PBEsol+DMFT run on TiCo4Au [F-43m] finished: γ = 80.82 mJ/(mol K²)